Simulation summary

| Formula | Symmetry | Theory | Result |
|---|---|---|---|
| NiBa2SbO6 | Fm-3m | r2SCAN+U | volume of the unit cell (Z = 4) 531.6 Å³; volume per atom 13.29 Å³ |
| rock-salt KF | - | DFT (PBEsol) | volume of the unit cell 149.2 Å³; number of formula units Z 4; volume per atom 18.65 Å³ |